{"compound": "LaScPt2", "space_group": "Amm2", "method": "DFT (r2SCAN)", "E above hull [meV atom⁻¹]": 101, "E_coh [eV atom⁻¹]": 6.03, "density of states at the Fermi energy [per eV per atom]": 0.63, "unenhanced Sommerfeld coefficient γ [mJ/(mol K²)]": 5.96, "theoretical density [g/cm3]": 10.84, "SOC-corrected formation energy [eV atom⁻¹]": -1.163}
{"compound": "MgN₂Zr", "space_group": "No. 141", "method": "DFT (r2SCAN)", "50 K vibrational entropy [J/(mol K)]": 2.4, "100 K vibrational entropy [J/(mol K)]": 12.4, "200 K vibrational entropy [J/(mol K)]": 40.8, "298 K vibrational entropy [J/(mol K)]": 68.0, "600 K vibrational entropy [J/(mol K)]": 128.0, "1000 K vibrational entropy [J/(mol K)]": 176.4}
{"compound": "Cs₂I₄Nd₂O₆SeTe", "space_group": "No. 6", "method": "r2SCAN, harmonic", "upper bound over lower bound of the lowest forbidden phonon frequency range (DFT-r2SCAN, 1 if there is none)": 1.05, "r2SCAN-calculated energy of zero-point motion [meV atom⁻¹]": 40.8, "phonon entropy at 298 K calculated with r2SCAN [J/(mol K)]": 638}
{"compound": "La2AgSn3", "space_group": "Fmmm", "method": "DFT (r2SCAN)", "E above hull [meV atom⁻¹]": 57, "E_coh [eV atom⁻¹]": 4.10, "density of states at the Fermi energy [per eV per atom]": 0.35, "unenhanced Sommerfeld coefficient γ [mJ/(mol K²)]": 4.98, "theoretical density [g/cm3]": 7.20, "SOC-corrected formation energy [eV atom⁻¹]": -0.683}
{"compound": "AlNiPd₄", "space_group": "No. 65", "method": "DFT (r2SCAN)", "E above hull [meV atom⁻¹]": 6, "E_coh [eV atom⁻¹]": 4.55, "density of states at the Fermi energy [per eV per atom]": 0.51, "unenhanced Sommerfeld coefficient γ [mJ/(mol K²)]": 7.20, "theoretical density [g/cm3]": 10.18}
{"compound": "VPt5Ge", "space_group": "P4/mmm", "method": "DFT (r2SCAN)", "E above hull [meV atom⁻¹]": 0.0, "E_coh [eV atom⁻¹]": 5.80, "density of states at the Fermi energy [per eV per atom]": 0.28, "unenhanced Sommerfeld coefficient γ [mJ/(mol K²)]": 4.55, "theoretical density [g/cm3]": 16.75, "SOC-corrected formation energy [eV atom⁻¹]": -0.488}
{"compound": "MgS₂", "space_group": "No. 205", "method": "DFT (r2SCAN)", "Cv (T = 50 K) [J/(mol K)]": 9.3, "Cv (T = 100 K) [J/(mol K)]": 32.4, "Cv (T = 200 K) [J/(mol K)]": 56.7, "Cv (T = 298 K) [J/(mol K)]": 65.4, "Cv (T = 600 K) [J/(mol K)]": 72.3, "Cv (T = 1000 K) [J/(mol K)]": 73.8}
{"compound": "Al₃Hf₃IrSi₂", "space_group": "No. 189", "method": "DFT (r2SCAN)", "E above hull [meV atom⁻¹]": 79, "E_coh [eV atom⁻¹]": 5.91, "density of states at the Fermi energy [per eV per atom]": 0.60, "unenhanced Sommerfeld coefficient γ [mJ/(mol K²)]": 12.78, "theoretical density [g/cm3]": 9.69, "SOC-corrected formation energy [eV atom⁻¹]": -0.766}
{"compound": "amorphous Ta75Ti25 oxide", "method": "r2SCAN+rVV10", "remark": "a learned potential made the glass", "S_vib(300 K) [k_B per atom]": 2.38, "vibrational zero-point energy [meV atom⁻¹]": 72.2}
{"compound": "HfNbO₆Pb₂", "space_group": "No. 107", "method": "PBEsol+DMFT", "Sommerfeld constant [mJ/(mol K²)]": 23.01}
{"compound": "AlMo₂Ti₃", "space_group": "No. 123", "method": "DFT (r2SCAN)", "E above hull [meV atom⁻¹]": 44, "E_coh [eV atom⁻¹]": 5.05, "density of states at the Fermi energy [per eV per atom]": 0.90, "unenhanced Sommerfeld coefficient γ [mJ/(mol K²)]": 12.78, "theoretical density [g/cm3]": 6.27}
{"compound": "NiSi₂Zr₂", "space_group": "No. 127", "method": "PBEsol+DMFT", "Sommerfeld constant [mJ/(mol K²)]": 6.445}
{"compound": "NiPd₂Pt₂", "space_group": "No. 166", "method": "DFT (r2SCAN)", "E above hull [meV atom⁻¹]": 10, "E_coh [eV atom⁻¹]": 4.93, "density of states at the Fermi energy [per eV per atom]": 0.86, "unenhanced Sommerfeld coefficient γ [mJ/(mol K²)]": 10.10, "theoretical density [g/cm3]": 15.21, "SOC-corrected formation energy [eV atom⁻¹]": -0.079}
{"compound": "LaNi₂Ti₂", "space_group": "No. 139", "method": "DFT (r2SCAN)", "E above hull [meV atom⁻¹]": 109, "E_coh [eV atom⁻¹]": 4.73, "density of states at the Fermi energy [per eV per atom]": 0.79, "unenhanced Sommerfeld coefficient γ [mJ/(mol K²)]": 9.35, "theoretical density [g/cm3]": 6.41}
{"compound": "Cu₂FeSn₄", "space_group": "No. 139", "method": "PBEsol+DMFT", "Sommerfeld constant [mJ/(mol K²)]": 11.970}
{"compound": "Zr6Bi2As", "space_group": "P-62m", "method": "DFT (r2SCAN)", "E above hull [meV atom⁻¹]": 0.0, "E_coh [eV atom⁻¹]": 5.25, "density of states at the Fermi energy [per eV per atom]": 0.73, "unenhanced Sommerfeld coefficient γ [mJ/(mol K²)]": 15.57, "theoretical density [g/cm3]": 8.51, "SOC-corrected formation energy [eV atom⁻¹]": -0.615}
{"compound": "Bi6MnSe10", "space_group": "R-3m", "method": "r2SCAN+rVV10", "Cv (T = 50 K) [J/(mol K)]": 216, "Cv (T = 100 K) [J/(mol K)]": 345, "Cv (T = 200 K) [J/(mol K)]": 401, "Cv (T = 298 K) [J/(mol K)]": 413, "Cv (T = 600 K) [J/(mol K)]": 422, "Cv (T = 1000 K) [J/(mol K)]": 423}
{"compound": "W₉₀Si₁₀ glass", "method": "DFT (r2SCAN)", "remark": "a learned potential made the glass; some cells are partly ordered", "DOS at E_F [per eV per atom]": 0.60, "band-structure Sommerfeld coefficient γ_band [×10⁻⁴ k_B/K per atom]": 1.7}
{"compound": "Zr3AlN", "space_group": "Cmcm", "method": "r2SCAN, quasi-harmonic to first order, at constant pressure, with the electrons' part, if any", "heat capacity at constant pressure at room temperature (r2SCAN) [J/(mol K)]": 111.5}
{"compound": "CuNi₂Pt", "space_group": "No. 65", "method": "DFT (r2SCAN)", "E above hull [meV atom⁻¹]": 54, "E_coh [eV atom⁻¹]": 4.78, "density of states at the Fermi energy [per eV per atom]": 0.85, "unenhanced Sommerfeld coefficient γ [mJ/(mol K²)]": 8.04, "theoretical density [g/cm3]": 12.86, "SOC-corrected formation energy [eV atom⁻¹]": -0.059}
{"compound": "In₃La₃RhSi₂", "space_group": "No. 189", "method": "DFT (r2SCAN)", "E above hull [meV atom⁻¹]": 78, "E_coh [eV atom⁻¹]": 4.52, "density of states at the Fermi energy [per eV per atom]": 0.28, "unenhanced Sommerfeld coefficient γ [mJ/(mol K²)]": 5.94, "theoretical density [g/cm3]": 7.02}
{"compound": "CuFePdPt", "space_group": "No. 119", "method": "DFT (r2SCAN)", "E above hull [meV atom⁻¹]": 0.0, "E_coh [eV atom⁻¹]": 4.84, "density of states at the Fermi energy [per eV per atom]": 0.40, "unenhanced Sommerfeld coefficient γ [mJ/(mol K²)]": 3.72, "theoretical density [g/cm3]": 12.86, "SOC-corrected formation energy [eV atom⁻¹]": -0.248}
{"compound": "Ag₃Au₂In₂Ni", "space_group": "No. 21", "method": "PBEsol+DMFT", "Sommerfeld constant [mJ/(mol K²)]": 10.136}
{"compound": "Ti4MoCu3", "space_group": "P4/mmm", "method": "PBEsol+DMFT", "Sommerfeld constant [mJ/(mol K²)]": 47.440}
{"compound": "Ag₃Ba₆N", "space_group": "No. 14", "method": "DFT (r2SCAN)", "E above hull [meV atom⁻¹]": 65, "E_coh [eV atom⁻¹]": 2.84, "density of states at the Fermi energy [per eV per atom]": 0.66, "unenhanced Sommerfeld coefficient γ [mJ/(mol K²)]": 15.7, "theoretical density [g/cm3]": 4.99}
{"compound": "AgBi₂Mg₅Rh₂", "space_group": "No. 127", "method": "DFT (r2SCAN)", "E above hull [meV atom⁻¹]": 173, "E_coh [eV atom⁻¹]": 2.89, "density of states at the Fermi energy [per eV per atom]": 0.36, "unenhanced Sommerfeld coefficient γ [mJ/(mol K²)]": 8.4, "theoretical density [g/cm3]": 6.94, "SOC-corrected formation energy [eV atom⁻¹]": -0.190}
{"compound": "Fe₅Hf₄Ta", "space_group": "No. 123", "method": "DFT (r2SCAN)", "E above hull [meV atom⁻¹]": 77, "E_coh [eV atom⁻¹]": 5.79, "density of states at the Fermi energy [per eV per atom]": 0.41, "unenhanced Sommerfeld coefficient γ [mJ/(mol K²)]": 9.6, "theoretical density [g/cm3]": 12.82, "SOC-corrected formation energy [eV atom⁻¹]": -0.129}
{"compound": "GaNi₄Ta", "space_group": "No. 216", "method": "PBEsol+DMFT", "Sommerfeld constant [mJ/(mol K²)]": 17.892}
{"compound": "AsPbPd₅", "space_group": "No. 123", "method": "r2SCAN, quasi-harmonic to first order, at constant pressure, with the electrons' part, if any", "heat capacity at constant pressure at room temperature (r2SCAN) [J/(mol K)]": 176.4}
{"compound": "SrSi2", "space_group": "P-3m1", "method": "DFT (r2SCAN)", "isotropically averaged linear thermal expansion coefficient (TEC) at room temperature [10⁻⁶/K]": 10.64, "Grüneisen parameter at room temperature": 1.146, "C_p at room temperature [J/(mol K)]": 68.31, "entropy S at T = 298.15 K [J/(mol K)]": 85.74}
{"compound": "Ca₂CuSn", "space_group": "No. 123", "method": "DFT (r2SCAN)", "E above hull [meV atom⁻¹]": 215, "E_coh [eV atom⁻¹]": 3.19, "density of states at the Fermi energy [per eV per atom]": 0.44, "unenhanced Sommerfeld coefficient γ [mJ/(mol K²)]": 4.12, "theoretical density [g/cm3]": 4.37, "SOC-corrected formation energy [eV atom⁻¹]": -0.360}
{"compound": "La₅PS₄", "space_group": "No. 139", "method": "r2SCAN+rVV10", "E above hull [meV atom⁻¹]": 10, "E_coh [eV atom⁻¹]": 6.06, "density of states at the Fermi energy [per eV per atom]": 0.46, "unenhanced Sommerfeld coefficient γ [mJ/(mol K²)]": 10.8, "theoretical density [g/cm3]": 5.51}